layered perovskite Sr₂VO₄, oxygen 1s core state, reference: IrO2, in space group 136
functional: DFT-r2SCAN
initial state part of the shift: -1.41 eV